compound; symmetry; case; theory; result
monoclinic PdPo7O16; C2; temperature: 300; r²SCAN; "lattice thermal conductivity along the most conductive direction at 300 K (BTE, r2SCAN) 1.66 W m⁻¹ K⁻¹; average lattice thermal conductivity κL at 300 K without isotope scattering (Boltzmann transport equation, r2SCAN) 1.49 W m⁻¹ K⁻¹; 4-phonon to total scattering rate ratio for heat-carrying modes (phonon BTE, r2SCAN, 300 K) 8.0 %; phonon mean free path at 50% cumulative lattice thermal conductivity at 300 K (BTE, r2SCAN) 26.2 nm; phononic thermal conductivity κph parallel to the crystallographic a axis at 300 K from the BTE at the r2SCAN level 1.53 W m⁻¹ K⁻¹; phonon thermal conductivity along b at 300 K from r²SCAN Boltzmann transport calculations 1.41 W m⁻¹ K⁻¹"
ZnPtF6; R-3; -; r²SCAN; lattice thermal conductivity along the most conductive direction at 300 K (BTE, r2SCAN) 8.59 W m⁻¹ K⁻¹
tetragonal BeHgSn2As4; I-42m; -; r²SCAN+rVV10; "lattice thermal conductivity along the most conductive direction at 300 K (BTE, r2SCAN) 6.72 W m⁻¹ K⁻¹; isotope effect P = κ_pure/κ_nat − 1 on the lattice thermal conductivity at 300 K in vdW-corrected r2SCAN 2.6 %"
ZnGa2GeN4; I-4; -; r²SCAN; lattice thermal conductivity along the most conductive direction at 300 K (BTE, r2SCAN) 87.99 W m⁻¹ K⁻¹
ZnSi2PN5; Cm; temperature: 300, grain: 20; r²SCAN; "lattice thermal conductivity along the most conductive direction at 300 K (BTE, r2SCAN) 64.79 W m⁻¹ K⁻¹; average lattice thermal conductivity κL at 300 K without isotope scattering (Boltzmann transport equation, r2SCAN) 49.69 W m⁻¹ K⁻¹; 4-phonon to total scattering rate ratio for heat-carrying modes (phonon BTE, r2SCAN, 300 K) 4.0 %; phonon mean free path at 50% cumulative lattice thermal conductivity at 300 K (BTE, r2SCAN) 188.7 nm; phononic thermal conductivity κph parallel to the crystallographic a axis at 300 K from the BTE at the r2SCAN level 36.00 W m⁻¹ K⁻¹; phonon thermal conductivity along b at 300 K from r²SCAN Boltzmann transport calculations 64.79 W m⁻¹ K⁻¹"
hexagonal YAgO2; P63/mmc; -; r²SCAN; lattice thermal conductivity along the most conductive direction at 300 K (BTE, r2SCAN) 26.52 W m⁻¹ K⁻¹
tetragonal BiGa2S4; P4/nnc; -; r²SCAN; lattice thermal conductivity along the most conductive direction at 300 K (BTE, r2SCAN) 7.28 W m⁻¹ K⁻¹
alpha-aluminum fluoride; -; -; r²SCAN; lattice thermal conductivity along the most conductive direction at 300 K (BTE, r2SCAN) 25.60 W m⁻¹ K⁻¹
orthorhombic BaAu2SnS4; I222; -; r²SCAN+rVV10; lattice thermal conductivity along the most conductive direction at 300 K (BTE, r2SCAN) 1.69 W m⁻¹ K⁻¹
trigonal MgZnSeS; P3m1; -; r²SCAN; lattice thermal conductivity along the most conductive direction at 300 K (BTE, r2SCAN) 18.91 W m⁻¹ K⁻¹
rhombohedral ZnGaAsS; R3m; temperature: 300, grain: 20; r²SCAN; "lattice thermal conductivity along the most conductive direction at 300 K (BTE, r2SCAN) 19.85 W m⁻¹ K⁻¹; average lattice thermal conductivity κL at 300 K without isotope scattering (Boltzmann transport equation, r2SCAN) 20.27 W m⁻¹ K⁻¹; 4-phonon to total scattering rate ratio for heat-carrying modes (phonon BTE, r2SCAN, 300 K) 9.6 %; phonon mean free path at 50% cumulative lattice thermal conductivity at 300 K (BTE, r2SCAN) 179.6 nm; phononic thermal conductivity κph parallel to the crystallographic a axis at 300 K from the BTE at the r2SCAN level 19.85 W m⁻¹ K⁻¹; phonon thermal conductivity along b at 300 K from r²SCAN Boltzmann transport calculations 19.85 W m⁻¹ K⁻¹"